Computed values

Task: estimate the hybrid DFT (HSE06) result for TiGa (P4/mmm, tetragonal) (on the lattice of TiAl).
Answer: theoretical VBM–CBM gap 0.00 eV

Q: What does DFT (r2SCAN) give for Ni$_{2}$IrCu (P4/mmm, tetragonal)?
A: The d$_{NN}$(Ni–Cu) is 2.49 Å and the d$_{NN}$(Ni–Ir) is 2.57 Å.

Task: estimate the HSE06 + spin-orbit coupling result for La$_{2}$ZnSnS$_{5}$ (Cmc2$_{1}$, orthorhombic).
Answer: Seebeck coefficient S of the undoped material at 600 K -80 uV/K and Seebeck coefficient S of the undoped material at 900 K -115 uV/K

Q: What does r2SCAN+U+rVV10 give for KFe$_{2}$I$_{8}$ (C2/m, monoclinic)?
A: The m*$_{DOS}$,h is 7.1 m_e, the valence band effective density of states N$_{v}$ at 300 K is 4.8e+20 cm^-3 and the ΔE to next VB (same spin) is 0.00 eV.

Task: estimate the DFT (r2SCAN) result for the (111) surface of TmNiBi (F-43m) (ending in Bi over Ni).
Answer: workfunction 4.79 eV

Task: estimate the r2SCAN+rVV10 result for Sr$_{2}$ZnP$_{2}$ (Ibam, orthorhombic).
Answer: elastic constant C$_{11}$ 90.5 GPa, elastic constant C$_{12}$ 41.4 GPa, elastic constant C$_{13}$ 36.4 GPa, elastic constant C$_{22}$ 107 GPa, elastic constant C$_{23}$ 25.8 GPa and elastic constant C$_{33}$ 101 GPa

Task: estimate the DFT (r2SCAN) result for HfZr4N5 (I4/m).
Answer: real part of the dielectric function at 633 nm -15 and imaginary part of the dielectric function at 633 nm 1.6

Task: estimate the DFT (r2SCAN) result for ScRu$_{2}$Al (Imm2, orthorhombic).
Answer: E$_{form}$ -0.56 eV per atom

Task: estimate the r2SCAN shifted to the HSE06 gap result for NaBaPdH$_{3}$ (P6$_{3}$/mmc, hexagonal).
Answer: theoretical E$_{onset}$ − E$_{g}$ 0.55 eV, direct absorption onset at α = 10 μm⁻¹ 3.19 eV, direct absorption coefficient at 589 nm 0.00 per μm and ideal solar cell efficiency η (thickness L = 0.5 μm, direct absorption) 4.6 %

Q: What does DFT (r2SCAN) give for Mg$_{3}$NbNi$_{8}$Ga$_{3}$Ge (Pm$\bar{3}$m, cubic)?
A: The density ρ is 7.50 g/cc, the cohesive energy is 4.12 eV per atom and the electronic density of states at the Fermi level N(E$_{F}$) is 0.623 per eV per atom.

Task: estimate the DFT (r2SCAN) result for LiYMgWN$_{4}$ (I$\bar{4}$, tetragonal).
Answer: static ε$_{r}$ 16.0

Task: estimate the r2SCAN+rVV10 result for amorphous As29Si22Ge19Se30 (remark: a learned potential made the glass).
Answer: mean Born charge of As -0.52 e, mean Born charge of Ge 1.53 e, mean Born charge of Se -1.68 e and mean Born charge of Si 1.79 e